Computed values

We ran r²SCAN on a random alloy of Pd0.254Al0.746 in Fm-3m and found that its average Pd–Pd nearest-neighbor distance is 2.92 angstrom, its ⟨d_NN(Pd–Al)⟩ is 2.72 angstrom and its average Al–Al nearest-neighbor distance is 2.81 angstrom.

When a random solid solution of CuB0.25In0.75Se2 in I-42d is calculated with r²SCAN, the ⟨d_NN(In–Se)⟩ is 2.61 angstrom and the ⟨d_NN(B–Se)⟩ is 2.13 angstrom.

We ran r2SCAN+rVV10 on a random solid solution of MoTe0.515S1.485 in R3m and found that its ⟨d_NN(Mo–S)⟩ is 2.41 angstrom and its ⟨d_NN(Mo–Te)⟩ is 2.71 angstrom.

When a random solid solution of Hf0.25Zr0.75O2 in P21/c is calculated with r²SCAN, the ⟨d_NN(Zr–O)⟩ is 2.16 angstrom and the ⟨d_NN(Hf–O)⟩ is 2.15 angstrom.

We ran r²SCAN on a random solid solution of Ti0.262Pb0.738O2 in P42/mnm and found that its ⟨d_NN(Pb–O)⟩ is 2.17 angstrom and its ⟨d_NN(Ti–O)⟩ is 2.00 angstrom.

We ran r²SCAN on a random solid solution of Ti2Ga0.25Sn0.75C in P63/mmc and found that its ⟨d_NN(Ti–Ga)⟩ is 2.90 angstrom, its ⟨d_NN(Ti–Sn)⟩ is 2.93 angstrom, its average Ga–Ga nearest-neighbor distance is 3.07 angstrom, its ⟨d_NN(Ga–Sn)⟩ is 3.11 angstrom and its average Sn–Sn nearest-neighbor distance is 3.16 angstrom.

We ran r2SCAN+rVV10 on a random solid solution of Ca0.244Pb0.756Se in Fm-3m and found that its ⟨d_NN(Pb–Se)⟩ is 3.07 angstrom and its ⟨d_NN(Ca–Se)⟩ is 2.99 angstrom.

We ran r2SCAN+U on a random solid solution of Sr2Mo0.5Ru0.5O4 in Immm (remark: One of its two starts of the spins gave no result, and may have been far lower, so its energies are only upper limits) and found that its ⟨d_NN(Mo–O)⟩ is 1.99 angstrom and its ⟨d_NN(Ru–O)⟩ is 2.00 angstrom.

When a random alloy of Gd0.125Ca0.875TiO3 in Pnma is calculated with r2SCAN+U, the ⟨d_NN(Gd–O)⟩ is 2.46 angstrom and the ⟨d_NN(Ca–O)⟩ is 2.50 angstrom.

We ran r²SCAN on a random solid solution of GdSc0.5Ga0.5O3 in Pnma and found that its ⟨d_NN(Ga–O)⟩ is 2.01 angstrom and its ⟨d_NN(Sc–O)⟩ is 2.08 angstrom.

We ran r2SCAN+U on a random solid solution of YMn0.75Cr0.25O3 in Pnma and found that its ⟨d_NN(Cr–O)⟩ is 2.00 angstrom and its ⟨d_NN(Mn–O)⟩ is 2.02 angstrom.

We ran r2SCAN+rVV10 on a random alloy of HfSe1.125S1.875 in P21/m and found that its ⟨d_NN(Hf–Se)⟩ is 2.74 angstrom, its ⟨d_NN(Hf–S)⟩ is 2.67 angstrom, its average Se–Se nearest-neighbor distance is 2.35 angstrom, its ⟨d_NN(Se–S)⟩ is 2.22 angstrom and its average S–S nearest-neighbor distance is 2.08 angstrom.

We ran r²SCAN on a random solid solution of ZnSb1.5Ta0.5O6 in P42/mnm and found that its ⟨d_NN(Ta–O)⟩ is 1.99 angstrom and its ⟨d_NN(Sb–O)⟩ is 1.99 angstrom.

When a random solid solution of GaP0.077N0.923 in F-43m is calculated with r²SCAN, the ⟨d_NN(Ga–N)⟩ is 1.96 angstrom and the ⟨d_NN(Ga–P)⟩ is 2.22 angstrom.